gadolinium scandium selenide GdSc₂Se₄ in P2/m, monoclinic by r²SCAN+rVV10 → magnetic moment 0.0 Bohr magnetons per atom
barium vanadium sulfide BaVS₃ in Cmc2₁, orthorhombic by PBEsol → magnetic moment 0.1 Bohr magnetons per atom
Sc3AgN in C2/c by r2SCAN → magnetic moment 0.0 Bohr magnetons per atom
intermetallic Ni₂FeAl in I4/mmm, tetragonal by r2SCAN → magnetic moment 1.0 Bohr magnetons per atom
1T-TiTe2 in P-3m1 by r²SCAN+rVV10 → magnetic moment 0.0 Bohr magnetons per atom
barium manganese chloride BaMnCl₄ in I4₁/amd, tetragonal by r²SCAN+U+rVV10 → magnetic moment 0.0 Bohr magnetons per atom
ScZr₄B₄C₃ in P3̄m1, trigonal by PBEsol → magnetic moment 0.0 Bohr magnetons per atom
BaErCuSe3 in Cmcm by HSE06 (remark: 4f moments left out) → magnetic moment 0.0 Bohr magnetons per atom
magnesium vanadium zirconium oxide MgV₂ZrO₆ in R3, rhombohedral, ferromagnetic by HSE12 → magnetic moment 0.4 Bohr magnetons per atom
CrNi3 in I4/mmm by r2SCAN → magnetic moment 0.1 Bohr magnetons per atom
manganese gallium germanide Mn₅Ga₃Ge₂ in Cmcm, orthorhombic by r2SCAN (remark: the magnetic order is undecided) → magnetic moment 0.0 Bohr magnetons per atom
iron titanium fluoride FeTiF₆ in P1̄, triclinic, using the MnTiF₆ cell parameters by r2SCAN → magnetic moment 0.0 Bohr magnetons per atom
intermetallic HfFePtAl in F4̄3m, cubic by r2SCAN → magnetic moment 0.0 Bohr magnetons per atom
bismuth magnesium telluride Bi₄MgTe₇ in P3̄m1, trigonal by HSEsol → magnetic moment 0.0 Bohr magnetons per atom
intermetallic Zr₂TiPd₃ in Cmmm, orthorhombic by r2SCAN → magnetic moment 0.2 Bohr magnetons per atom
calcium manganese carbide CaMn₂C₂ in Fddd, orthorhombic by r2SCAN → magnetic moment 0.0 Bohr magnetons per atom
intermetallic Zr₂AgAl₃ in R3̄m, rhombohedral by r2SCAN → magnetic moment 0.3 Bohr magnetons per atom
mercury uranium fluoride Hg₃UF₆ in P3̄1m, trigonal by r²SCAN+rVV10 → magnetic moment 0.1 Bohr magnetons per atom
zirconium oxide Zr₂O in P312, trigonal by r2SCAN → magnetic moment 0.0 Bohr magnetons per atom
Ag₂CdAt₄ in I4̄2m, tetragonal by r²SCAN+rVV10 → magnetic moment 0.0 Bohr magnetons per atom
cobalt selenide CoSe₂ in C2/m, monoclinic by r2SCAN → magnetic moment 0.0 Bohr magnetons per atom
CaZn3V2O8 in R-3m by r2SCAN → magnetic moment 0.1 Bohr magnetons per atom
iron antimonide Fe₂Sb₃ in R3̄c, rhombohedral, (0001) plane strained biaxially by +0.75% by r²SCAN+rVV10 → magnetic moment 0.9 Bohr magnetons per atom
yttrium sulfide Y₅S₄ in I4/m, tetragonal by PBEsol → magnetic moment 0.0 Bohr magnetons per atom
SiTeO₅ in Pnma, orthorhombic by r²SCAN+rVV10 → magnetic moment 0.0 Bohr magnetons per atom
intermetallic ZrZnAl₂ in P4/mmm, tetragonal by r2SCAN → magnetic moment 0.0 Bohr magnetons per atom
MnGeO₃ in C2/c, monoclinic by r²SCAN+U → magnetic moment 0.0 Bohr magnetons per atom
intermetallic Ta₂Be in I4/mcm, tetragonal by r2SCAN → magnetic moment 0.0 Bohr magnetons per atom
potassium palladium selenide KPd₆Se₂ in R3̄m, rhombohedral by r2SCAN → magnetic moment 0.0 Bohr magnetons per atom
CaFeSi₂O₆ in C2/c, monoclinic by PBEsol → magnetic moment 0.4 Bohr magnetons per atom
Ca5Cr3O13 in P1 by r²SCAN+U → magnetic moment 0.1 Bohr magnetons per atom
Cs₂IrClBr₅ in I4mm, tetragonal by OFR2 → magnetic moment 0.1 Bohr magnetons per atom